DFT results

* cubic dimagnesium stannide: r2SCAN+D3(BJ) volume of the conventional unit cell (Z = 4) 302.8 Å³
* SrLaInS4 (space group P2_1): r2SCAN+rVV10 volume of the conventional unit cell 368.2 Å³, number of atoms in the cell 14
* zirconium mononitride (ZrN) (space group P6_3/mmc): DFT (PBE) volume of the conventional unit cell 50.15 Å³, number of atoms in the cell 4
* CaSn(BO3)2 (space group R-3): DFT (r2SCAN) volume of the conventional unit cell (hexagonal axes) 330.3 Å³, number of formula units Z 3
* AuIn5S8 (space group F-43m): DFT (r2SCAN) volume of the conventional unit cell (Z = 4) 1280 Å³
* InGa4P3As2 (space group Imm2): DFT (r2SCAN) volume of the conventional unit cell 445.4 Å³, number of formula units Z 2
* MnZrO3 (space group R-3): SevenNet-l3i5 (machine-learned potential) volume of the conventional unit cell (hexagonal axes) 383.4 Å³, number of formula units Z 6
* RbH3ClF3 (space group R3): DFT (r2SCAN) volume of the conventional unit cell (hexagonal axes) 455.3 Å³, number of formula units Z 3, volume per atom 18.97 Å³
* Ga3AlN4 (space group Cm): DFT (LDA) volume of the conventional unit cell (16 atoms) 175.4 Å³
* K2AsH (space group Cmcm): r2SCAN+rVV10 volume of the conventional unit cell 491.2 Å³, number of formula units Z 4
* CuScSe2 (space group I-42d): PET-OMat-S (machine-learned potential) volume of the conventional unit cell 394.4 Å³, number of formula units Z 4
* ScGaN2 (space group R3m): DFT (PBE) volume of the conventional unit cell (hexagonal axes) 159.1 Å³, number of atoms in the cell 12
* Cs2KLa3Te5Se (space group P1): PET-MAD-S 1.6 (machine-learned potential) volume of the conventional unit cell 491.5 Å³, number of formula units Z 1
* CsLu3O5 (space group C2/m): r2SCANh volume of the conventional unit cell 603.7 Å³, number of atoms in the cell 36
* Ge2SSe3 (space group Pmn2_1): r2SCAN+D3(BJ) volume of the conventional unit cell (12 atoms) 265.5 Å³, volume per atom 22.13 Å³
* CaMg4Ta (space group P-6m2): MACE-MPA-0 (machine-learned potential) volume of the conventional unit cell 288.2 Å³, number of atoms in the cell 12, volume per atom 24.02 Å³
* Fe3NiAs4 (space group Pm): DFT (r2SCAN) volume of the conventional unit cell (Z = 1) 112.3 Å³
* Ga2Sn2S5 (space group Pna2_1): DFT (r2SCAN) volume of the conventional unit cell (Z = 4) 872.3 Å³
* CsAlTe2 (space group I4/mcm): hybrid DFT (HSE06) volume of the conventional unit cell (16 atoms) 610.2 Å³
* Ta6Bi2P (space group P-62m): SCAN+rVV10 volume of the conventional unit cell (Z = 1) 164.9 Å³
* KMnCrF6 (space group F-43m): DFT (PBE) volume of the conventional unit cell (36 atoms) 531.7 Å³
* TiZn3 (space group P4/mmm): DFT (LDA) volume of the conventional unit cell (4 atoms) 54.62 Å³, volume per atom 13.65 Å³
* CuSnPTe (space group R3m): r2SCAN+rVV10 volume of the conventional unit cell (hexagonal axes) 304.7 Å³, number of atoms in the cell 12
* KZnSb (space group P6_3/mmc): r2SCAN+rVV10 volume of the conventional unit cell (Z = 2) 181.9 Å³